First-principles data

crystal	space group	method	unit-cell volume (hexagonal axes, 12 atoms) [Å³]	volume per atom [Å³]
Ru3Co	R-3m, #166	GGA-PBEsol	152.6	12.72